## CsGeSbBr₆ [P312]
MACE-MPA-0 (machine-learned potential) results
volume: 43.7 Å³/atom